Task: estimate the r²SCAN result for Zr4CoNiSb2 in Pm.
Answer: formation energy from the elements -0.6 eV atom⁻¹

Q: What does r²SCAN give for TaMnB in P-62m, hexagonal?
A: The formation energy from the elements is -0.6 eV atom⁻¹.

Task: estimate the LAK result for Cu2ZrBi2 in P-3m1.
Answer: formation energy from the elements -0.1 eV atom⁻¹

Task: estimate the r²SCAN result for Y4N3 in C2/m, monoclinic.
Answer: formation energy from the elements -1.6 eV atom⁻¹

Q: What does r²SCAN+U give for Ca5Mn4O9 in Cm, monoclinic?
A: The formation energy from the elements is -2.7 eV atom⁻¹.

As measured, IrSi (Pnma) has a formation enthalpy of -134 kJ/mol (298 K).
Q: What does HSE06, corrected for spin-orbit coupling give for MnP-type IrSi?
A: The formation energy from the elements is -0.8 eV atom⁻¹.

Q: What does DFT-LDA give for Ag2Sn3Pb in Pn-3m, cubic (remark: doubtful: it includes the strain energy of another functional's geometry)?
A: The formation energy from the elements is 0.1 eV atom⁻¹.

Task: estimate the r²SCAN result for Zr2PbC MAX phase.
Answer: formation energy from the elements -0.8 eV atom⁻¹

Task: estimate the r²SCAN result for Sr2Pd3In6 in P-62m, hexagonal.
Answer: formation energy from the elements -0.6 eV atom⁻¹

Q: What does GGA-PBEsol give for Y2In4O9 in Cm?
A: The formation energy from the elements is -2.3 eV atom⁻¹.

Task: estimate the r²SCAN result for Rh4SiSb3 in Pm, monoclinic.
Answer: formation energy from the elements -0.6 eV atom⁻¹

Task: estimate the HSE result for Pd8Mn in I4/mmm.
Answer: formation energy from the elements -0.3 eV atom⁻¹